DFT results

ε-hafnium dihydride (#139) by PET-OMAD-S (machine-learned potential) -> volume of the unit cell 50.90 Å³, number of atoms in the cell 6, volume per atom 8.483 Å³
Si3Ge2Sn (P3m1) by DFT (LDA) -> unit-cell volume 133.8 Å³, number of formula units Z 1, volume per atom 22.31 Å³
Hf₂N (dihafnium nitride) (#136) by DFT-PBE -> unit cell volume (Z = 2) 93.33 Å³
Sc₂SiTe (#166) by DFT-r2SCAN -> volume of the conventional unit cell (hexagonal axes, 12 atoms) 278.0 Å³
Ca₄PtO₆ (#167) by DFT-r2SCAN -> conventional cell volume (hexagonal axes) 842.8 Å³, number of atoms in the cell 66
FeSi-type cobalt monosilicide by DFT-PBEsol -> unit cell volume 84.36 Å³, number of formula units Z 4
InSbSeTe₂ (#8) by PET-MAD-S 1.6+D3(BJ) (machine-learned potential) -> volume of the unit cell (20 atoms) 603.8 Å³, volume per atom 30.19 Å³
ordered Hf₀.₇₅Ti₀.₂₅O₂ (#115) by DFT (LDA) -> unit cell volume (12 atoms) 123.9 Å³, volume per atom 10.33 Å³
Be6SeS5 (P31m) by rev-vdW-DF2 -> volume of the unit cell (Z = 1) 193.8 Å³
Pd₂InGa (#14) by DFT-r2SCAN -> unit cell volume 275.2 Å³, number of formula units Z 4
Na2CuFeO4 (P2/m) by r2SCAN+U -> unit-cell volume (8 atoms) 82.72 Å³
VHfS₃Se (#156) by r2SCAN+rVV10 -> unit cell volume (6 atoms) 125.5 Å³, volume per atom 20.92 Å³
Hg₃Zn₅S₆Se₂ (#156) by DFT-r2SCAN -> unit cell volume 362.2 Å³, number of formula units Z 1, volume per atom 22.64 Å³
Ag3Al4 (R-3m) by r2SCAN+D4 -> unit cell volume (hexagonal axes, Z = 3) 341.2 Å³
B1 aluminum nitride by rev-vdW-DF2 -> unit cell volume (Z = 4) 67.22 Å³
Fe4Ga3 (I4/mmm) by DFT-r2SCAN -> unit cell volume 180.8 Å³, number of formula units Z 2, volume per atom 12.92 Å³
KNa₃Pb₄O₆ (#146) by DFT-r2SCAN -> unit cell volume (hexagonal axes) 837.5 Å³, number of atoms in the cell 42
Mg₂ZrPb (#123) by HISS -> volume of the unit cell 87.18 Å³, number of atoms in the cell 4
MnFeSi₂ (#225) by OFR2 -> unit cell volume (Z = 4) 165.4 Å³
Sc3AlN4 (R-3m) by DFT-PBE -> conventional cell volume (hexagonal axes) 257.6 Å³, number of formula units Z 3
Cs₃PtGe₄ (#132) by r2SCAN+rVV10 -> cell volume 622.2 Å³, number of formula units Z 2
CaCu₂GaGe (#44) by DFT-PBEsol -> unit cell volume (Z = 2) 170.2 Å³
RuAl₃ (#164) by DFT-PBEsol -> unit cell volume 60.25 Å³, number of formula units Z 1
CsMnUS₄ (#11) by r2SCAN+rVV10 -> unit cell volume (14 atoms) 367.5 Å³